[r²SCAN] Al1 Au2 In1 O4 (P-3m1): volume of the unit cell = 102.9 Å³, number of formula units Z = 1, volume per atom = 12.86 Å³